Compound & Space group & Method & Result \\
\hline
CuNiGaF$_{6}$ & No. 163 & r2SCAN+U & AFM–PM transition temperature T$_{N}$ 0.55 K; molecular-field ordering temperature 0.91 K; θ$_{CW}$ -1.0 K; magnon band width 0.25 meV; largest spin-wave velocity 0.17 km/s; minimum spin-wave velocity 0.05 km/s \\
ZrTeSe2 & P21/m & r2SCAN+rVV10 & DOS at E$_{F}$ with SOC 0.04 per eV per atom \\